- C4 Cu1 N3 in Ima2: DFT (LDA) computed smallest direct gap 2.704 eV
- Ba7Cr(BO3)6 in P-1, at 600 K: r2SCAN+U lattice thermal conductivity (a) 0.79 W/(m K), lattice thermal conductivity (b) 0.80 W/(m K), lattice thermal conductivity (c) 0.83 W/(m K)
- YScIr2 in P4/mmm: DFT-r2SCAN mean Bader basin volume (Y) 13.5 Å³, mean Bader basin volume (Sc) 9.6 Å³, mean Bader basin volume (Ir) 24.9 Å³
- F-43m CuCl(100) on Cm AlGa3N4(010) [wurtzite (11-20)]: r2SCAN+rVV10 work of separation 1.40 J/m², shortest distance across 1.88 Å, interface dipole 0.08 eV
- Cs4 F10 Ni3 in Cmce, at 300 K: r2SCAN+U frequency below which heat is carried (50%) 34 cm-1, frequency below which heat is carried (90%) 179 cm-1
- C12H14N2O6P2Zn in P-1: r2SCAN+rVV10 elastic constant (C24) -3.1 GPa, elastic constant (C25) -1.0 GPa, elastic constant (C26) -5.5 GPa, elastic constant (C34) -5.3 GPa, elastic constant (C35) -0.3 GPa, elastic constant (C36) 2.7 GPa
- O1 Sc3 Sn1 in Pm-3m, point defect C_O, 1 in 8: DFT-r2SCAN lattice constant a 4.443 Å, mean distance from the doped site to its 6 nearest neighbours 2.221 Å, change in volume per atom 0.664 %
- Cl5 Dy1 Li1 Tl1 in C2/c: DFT-HSE06 (remark: 4f levels left out) computed band gap 5.27 eV
- P6/mmm NbB2(11-20) on Pnma Ca2GeO4(100): r2SCAN+rVV10 shortest distance across 2.29 Å, interface dipole 3.30 eV
- C1 S1 Sc1 Zr1 in P63mc: DFT-r2SCAN interband ε2 (0.5 eV) 0.04, interband ε2 (0.75 eV) 0.16, interband ε2 (1 eV) 0.91, interband ε2 (1.25 eV) 3.5, interband ε2 (1.5 eV) 5.8, interband ε2 (2 eV) 7.3
- F6 Fe1 Th1 in I4/mmm: DFT-HSE06 sizes of the largest moments within atomic spheres (Fe) 3.48 μB
- Ba3Zr2S7 in I4/mmm, (100) surface, ending in Ba3Zr2S7 over Ba3Zr2S7: r2SCAN+rVV10 outer atoms move out from slab middle (Ba) -0.46 Å, outer atoms move out from slab middle (Zr) -0.11 Å
- C12H10Cl2ZnN2O4 in P-1, +3% uniaxial strain along [100], other dimensions held: DFT (LDA) computed band gap 2.24 eV
- Ge1 Sb2 Ti8 in C2/m: DFT-r2SCAN elastic constant (C44) 79.8 GPa, elastic constant (C55) 56.4 GPa, elastic constant (C66) 38.3 GPa, elastic constant (C15) 10.3 GPa, elastic constant (C25) 18.7 GPa, elastic constant (C35) -14.1 GPa
- Al3 Cd3 O2 S1 Sb3 in Cm: PBEsol+D3(BJ) (remark: doubtful: it includes the strain energy of another functional's geometry) energy of mixing from CdAlSbS and CdAlSbO in the R3m structure 5.698 meV/atom
- Au2 Lu1 in I4/mmm: HSE06+D3 volume 19.0 Å³ per atom
- Co1 Sn2 in I4/mcm, point defect Sb_Sn, 6.25% Sb: DFT-r2SCAN lattice constant a 6.298 Å, lattice constant c 5.457 Å, mean distance from the doped site to its 15 nearest neighbours 3.140 Å, change in volume per atom 0.153 %
- Cl10 O1 Rb3 Sb2 in I4/mmm: r2SCAN+rVV10 unscreened plasma energy of free electrons 1.26 eV, sunlight absorbed by an opaque piece 89 %, daylight through a 10 nm film 96 %, width of hyperbolic range 0.00 eV, mean interband ε2 from 800 to 2500 nm 1.2
- Ca1 In4 Pd2 Y1 in Amm2: DFT-r2SCAN field gradient Vzz (Ca) 2.06 ×10²¹ V/m², field gradient's asymmetry (Ca) 0.85, quadrupole coupling size (Ca) 2.03 MHz, highest NQR line (Ca) 0.402 MHz, field gradient Vzz (Y) 6.64 ×10²¹ V/m², field gradient's asymmetry (Y) 0.78
- Na2Mn2Br7 in C2/m: DFT-HSE06 computed band gap 0.76 eV
- Ac3 Rb3 Te8 U1 in R-3m: r2SCAN+rVV10 mean Bader charge (Rb) 0.79 e, mean Bader charge (Ac) 1.92 e, mean Bader charge (U) 1.84 e, mean Bader charge (Te) -1.25 e
- Li3 O12 Pa4 Rb1 in Im-3: r2SCAN shifted to the HSE06 gap with spin–orbit coupling onset of direct absorption at 10 per μm 5.64 eV, direct absorption at 589 nm 0.00 per μm, efficiency of an ideal solar cell 0.5 μm thick by direct absorption 0.0 %
- Al1 Au1 Pd1 in Cmcm: DFT-r2SCAN states at the Fermi level per eV per atom of its element (Pd 4d) 0.19, states at the Fermi level per eV per atom of its element (Au 5d) 0.073, states at the Fermi level per eV per atom of its element (Al 3p) 0.28
- As1 Po3 Tl3 in R3m: r2SCAN+rVV10 plasma frequency 0.49 eV, rms Fermi velocity 2.87 ×10⁵ m/s, resistivity times mean free path 630 ×10⁻¹⁶ Ω m², lowest plasma frequency 0.46 eV, highest plasma frequency 0.55 eV, resistivity times mean free path along best axis 540 ×10⁻¹⁶ Ω m²
- As4 Ba1 Ge2 Rh2 in P-1: DFT-r2SCAN volume 22.3 Å³ per atom
- film of WS2(0001) on Mg2Sn(111): r2SCAN+rVV10 work of separation 0.42 J/m², shortest distance across 2.66 Å, interface dipole 0.83 eV
- Co1 La1 Si1 in P21/c: DFT-r2SCAN volume 19.6 Å³ per atom
- Cu2Al2SSe3 in C2: DFT-HSE06 lattice constant a 12.19 Å, lattice constant b 5.568 Å, lattice constant c 5.555 Å, density 4.435 g/cm³, mean distance to the nearest neighbour 2.333 Å, β of the conventional cell 116.7 °
- amorphous HfSiO4–crystalline CuMo interface, with 2 O/nm² at the interface: DFT-r2SCAN (remark: a learned potential made the glass) work function of the parted electrode 4.552 eV, unrelaxed work of separation 1.445 J/m²
- Co1 F4 Li1 in P21/c: DFT-r2SCAN bulk modulus 69 GPa
- MgPt6Al in P4/mmm: DFT-r2SCAN nearest neighbours (Pt–Al) 2.73 Å, nearest neighbours (Pt–Pt) 2.73 Å, nearest neighbours (Mg–Pt) 2.77 Å
- Au2 Ga2 Pd3 in C2/m: PET-OMat-S (machine-learned potential) bulk modulus 106 GPa